First-principles data

tetragonal LaNiCuP$_{2}$ [I$\bar{4}$m2] / r2SCAN / cell volume 164.9 Å³ / number of atoms in the cell 10
rhombohedral KFeTi$_{2}$Se$_{4}$ [R$\bar{3}$m] / r2SCAN / cell volume (hexagonal axes) 508.1 Å³ / number of atoms in the cell 24
TaCr2Ga [P4/mmm] / SCAN / cell volume (4 atoms) 56.38 Å³
Zr2Nb2CN [P3m1] / r2SCAN / cell volume 91.22 Å³ / number of formula units Z 1
monoclinic Na$_{8}$Tl$_{2}$ClF$_{7}$Br$_{2}$ [Pm] / PET-MAD-S 1.6 (machine-learned potential) / cell volume (20 atoms) 359.1 Å³
VCo3 [P63/mmc] / vdW-DF3-opt2 / cell volume 253.9 Å³ / number of formula units Z 6
trigonal Y$_{2}$C [P$\bar{3}$m1] / AM05 / cell volume (Z = 1) 67.57 Å³
beta-cristobalite-like CO$_{2}$ / r2SCAN / cell volume (12 atoms) 91.38 Å³